Simulation summary

Task: estimate the DFT (r2SCAN) result for MgCdGe2As4 [P1].
Answer: mean atomic volume 24.9 Å3/atom

Q: What does MACE-MPA-0 (machine-learned potential) give for Mg7CuO8 (magnesium copper oxide) [R-3m] (P = 15 GPa)?
A: The mean atomic volume is 8.9 Å3/atom.

Q: What does DFT (r2SCAN) give for La2PtSi (lanthanum platinum silicide) [Amm2]?
A: The mean atomic volume is 25.9 Å3/atom.

Task: estimate the DFT (r2SCAN) result for Ba3Ti4Ta4O21 (barium titanium tantalum oxide) [C2/c].
Answer: mean atomic volume 13.1 Å3/atom

Q: What does DFT (r2SCAN) give for LaRh3Pt2 intermetallic [P6/mmm]?
A: The mean atomic volume is 17.9 Å3/atom.

Q: What does DFT (LDA) give for TiAu2Ga intermetallic [Fm-3m]?
A: The mean atomic volume is 15.9 Å3/atom.

Task: estimate the DFT (r2SCAN) result for Sr2AgGa intermetallic [P21/m].
Answer: mean atomic volume 31.5 Å3/atom

Task: estimate the DFT-PBEsol result for MoV2TaC4 [R3m].
Answer: mean atomic volume 9.7 Å3/atom